When VNi₂Si₃ in P4̄m2 is calculated with PET-OMat-S (machine-learned potential), the unit cell volume is 81.14 Å³, the number of formula units Z is 1 and the volume per atom is 13.52 Å³.
We ran r2SCAN meta-GGA on Hf₁₀Ga₃Sb₃ in P6̄2m and found that its volume of the conventional unit cell is 327.4 Å³ and its number of formula units Z is 1.
We ran PET-MAD-S 1.6 (machine-learned potential) on MgRh₄Al₃ in P4/mmm and found that its unit cell volume (Z = 1) is 107.9 Å³.
When TiFeGe in Pnma is calculated with r2SCAN meta-GGA, the unit cell volume is 171.5 Å³ and the number of formula units Z is 4.
We ran r2SCAN meta-GGA on Cu₄Si₃ in I4̄m2 and found that its volume of the unit cell is 2167 Å³ and its number of atoms in the cell is 154.
When Ti₂Mn₂Al₃Ga in I4mm is calculated with DFT (PBEsol), the unit cell volume (16 atoms) is 225.9 Å³.
We ran DFT (PBEsol) on Ba₂AlBiO₆ in Fm3̄m and found that its unit cell volume is 532.8 Å³ and its number of formula units Z is 4.
We ran r2SCAN meta-GGA on ZrBeB₄ in Cmmm and found that its conventional cell volume is 207.6 Å³ and its number of formula units Z is 4.
When Ac₄MgAlSi₆ in P6₃/mmc is calculated with r2SCAN meta-GGA, the unit-cell volume (Z = 2) is 595.0 Å³.
When CuZnH₄ in Cmmm is calculated with DFT (PBE), the unit cell volume is 108.0 Å³ and the number of atoms in the cell is 12.
We ran r²SCAN+rVV10 on Na2PbS2 in P-3m1 and found that its unit-cell volume is 120.3 Å³ and its number of atoms in the cell is 5.
We ran DFT (PBEsol) on Zr₄Al₂CO in P3̄m1 and found that its volume of the conventional unit cell is 131.3 Å³ and its number of atoms in the cell is 8.
When SnGe in P6₃mc is calculated with DFT-LDA, the unit-cell volume is 110.9 Å³ and the number of formula units Z is 2.
When WTiSSe₃ in P3m1 is calculated with PBE+D3(BJ), the cell volume is 118.4 Å³, the number of atoms in the cell is 6 and the volume per atom is 19.73 Å³.
When YZr2Co2 in I4/mmm is calculated with DFT (PBEsol), the volume of the conventional unit cell is 189.2 Å³ and the number of atoms in the cell is 10.
When LiSrSb in Pnma is calculated with r2SCAN meta-GGA, the unit cell volume (12 atoms) is 330.6 Å³ and the volume per atom is 27.55 Å³.